r2SCAN meta-GGA predicts that the (210) facet of BaGa2As2 [P2/m, monoclinic] has a surface energy of 0.40 J/m².
HSE12 predicts that the (10-10) surface of Sc3RhGa3Si2 [P-62m] (17.0 Å film) (remark: doubtful: it includes the strain energy of another functional's geometry) has a surface energy of 1.42 J/m².
DFT (PBEsol) gives the (001) facet of V11Ir [Immm, orthorhombic] (film 12.5 angstroms in thickness) a surface energy of 3.00 J/m².
r2SCAN meta-GGA predicts that the (013) facet of Ni8BeGe3 [Pm, monoclinic] (without spin polarization) has a surface energy of 1.77 J/m².
r2SCAN meta-GGA predicts that the (010) surface of MgAlO(PO4) [P21/c] (ending in O over O and AlO) has a surface energy of 1.34 J/m².
HSE06 hybrid DFT predicts that the (11-20) facet of Cd2Zn3Se5 [R3m, rhombohedral] (film 8.2 angstroms in thickness) has a surface energy of 0.29 J/m².
r2SCAN meta-GGA predicts that the (11-1) surface of Li3CuGa2Al2Ge8N16 [P1] (remark: may be polar) has a surface energy of 1.82 J/m².
r2SCAN meta-GGA predicts that the (101) surface of Tl24MgHg7Br40 [I-4m2] (remark: perhaps lowered by a distortion) has a surface energy of 0.17 J/m².
r2SCAN meta-GGA predicts that the (031) facet of MnNi2Ge3 [Pnma, orthorhombic] has a surface energy of 1.27 J/m².
r2SCAN meta-GGA gives the (170) facet of TaMoB [Cmcm, orthorhombic] a surface energy of 3.55 J/m².
r2SCAN meta-GGA gives the (110) facet of NbRuSb half-Heusler a surface energy of 1.97 J/m².
r2SCAN+rVV10 gives the (101) facet of TiSnS3 [Pnma, orthorhombic] (terminated by Sn over S and S) a surface energy of 0.32 J/m².
r2SCAN meta-GGA predicts that the (310) facet of Ca3Ni4Si4 [I-43m, cubic] (without spin polarization) has a surface energy of 1.36 J/m².
r2SCAN meta-GGA predicts that the (11-20) facet of In4P3Sb [R3m, rhombohedral] (film 6.4 angstroms in thickness) has a surface energy of 0.61 J/m².
DFT (PBEsol) gives the (110) facet of ScMnRh2 [Fm-3m, cubic] (film 4.4 angstroms in thickness) a surface energy of 1.84 J/m².
r2SCAN+rVV10 gives the (110) facet of BeCdSn2P4 [I-4, tetragonal] a surface energy of 0.95 J/m².
r2SCAN meta-GGA predicts that the (10-10) facet of CaBi4Si3O13 [P6_3, hexagonal] has a surface energy of 0.79 J/m².
r2SCAN+rVV10 predicts that the (211) facet of HgIn2SnAs4 [I-42m, tetragonal] has a surface energy of 0.73 J/m².
r2SCAN+U predicts that the (010) surface of beta-CrPO4 [Cmcm] has a surface energy of 1.12 J/m².
r2SCAN meta-GGA gives the (10-11) facet of Pb4Zr3TiO12 (PZT 75/25) [R3m, rhombohedral] (remark: may be polar) a surface energy of 1.53 J/m².
r2SCAN meta-GGA gives the (110) surface of LaCu3Ni4O12 [Im-3] a surface energy of 1.31 J/m².
DFT (PBEsol) predicts that the (10-10) facet of Mn2Fe3Al4 [P-3m1, trigonal] (film 10.6 angstroms in thickness) has a surface energy of 2.46 J/m².
r2SCAN+rVV10 predicts that the (110) surface of MgAl2Se4 [Fd-3m] (remark: may be polar) has a surface energy of 0.71 J/m².
DFT (PBEsol) gives the (100) facet of CaGa3AlThN6 [P1, triclinic] (remark: may be polar) a surface energy of 1.52 J/m².